First-principles data

| Crystal | Symmetry | System | Method | Remark | Result |
|---|---|---|---|---|---|
| InGaP2 | Pmn21 | bands: hse06, direction: fastest, kelvin: 300, field: 20, length: 50 | ensemble Monte Carlo (on r2SCAN's valleys corrected by HSE06) | - | peak drift velocity vp of electrons 1.65 10⁷ cm/s; field strength at which the electron drift velocity rises to 90% of its maximum 20 kV/cm; electron peak-velocity field 31 kV/cm; (v_peak − vd(2E_peak))/v_peak for electrons 21 %; v_drift (electrons, F = 20 kV/cm) 1.47 10⁷ cm/s; mean electron energy ⟨E⟩ (F = 20 kV/cm) 0.087 eV |
| CsRbSnS3 | No. 12 | bands: r2scan, direction: fastest, kelvin: 300, field: 100, length: 50 | Monte Carlo on r2SCAN's valleys | - | peak drift velocity vp of electrons 0.45 10⁷ cm/s; field strength at which the electron drift velocity rises to 90% of its maximum 630 kV/cm; v_drift (electrons, F = 100 kV/cm) 0.19 10⁷ cm/s; mean electron energy ⟨E⟩ (F = 100 kV/cm) 0.066 eV; mean electron velocity over the first 50 nm of travel (E = 100 kV/cm) 0.19 10⁷ cm/s; electron mobility parallel to the electric field (Monte Carlo) 22 cm²/(V s) |
| KLi2As | Pmmn | bands: hse06, direction: fastest, kelvin: 300, field: 100, length: 50, screening: 0.128 | ensemble Monte Carlo (on r2SCAN's valleys corrected by HSE06, with an input set by hand) | with an input chosen by hand | peak drift velocity vp of electrons 1.27 10⁷ cm/s; field strength at which the electron drift velocity rises to 90% of its maximum 96 kV/cm; electron peak-velocity field 130 kV/cm; (v_peak − vd(2E_peak))/v_peak for electrons 32 %; v_drift (electrons, F = 100 kV/cm) 1.18 10⁷ cm/s; mean electron energy ⟨E⟩ (F = 100 kV/cm) 0.160 eV |
| MgZnO2 | No. 156 | - | ensemble Monte Carlo (on r2SCAN's valleys corrected by HSE06) | - | peak drift velocity vp of electrons 2.50 10⁷ cm/s; field strength at which the electron drift velocity rises to 90% of its maximum 350 kV/cm; electron mobility parallel to the electric field (Monte Carlo) 370 cm²/(V s); mean electron energy ⟨E⟩ (F = 300 kV/cm) 0.154 eV; mean electron velocity over the first 50 nm of travel (E = 300 kV/cm) 1.95 10⁷ cm/s; v_drift (electrons, F = 300 kV/cm) 2.06 10⁷ cm/s |